DFT results

Compound	Space group	Method	Result
orthorhombic perovskite gadolinium orthogallate	-	HSE	unit cell volume 224.4 Å³; number of formula units Z 4
Sc2GaN3	Cmc21	r²SCAN	unit-cell volume (24 atoms) 303.6 Å³
cubic perovskite potassium calcium fluoride	-	LDA	unit-cell volume 80.90 Å³; number of atoms in the cell 5; volume per atom 16.18 Å³
SrCoSb2S5	P21/m	r²SCAN	cell volume 446.0 Å³; number of formula units Z 2
Ti-Cr-Co compound TiCrCo₄	F4̄3m	MACE-MPA-0 (machine-learned potential)	cell volume 293.8 Å³; number of atoms in the cell 24
tetragonal thallium monosulfide	I4/mcm	MACE-MPA-0 (machine-learned potential)	unit cell volume 450.3 Å³; number of formula units Z 8
Zn₂Si₂PSbAs₂	C2	HSE	cell volume V 355.8 Å³; number of formula units Z 2; volume per atom 22.24 Å³
BiAlSiS₄	Ccce	r²SCAN	unit cell volume 1518 Å³; number of atoms in the cell 56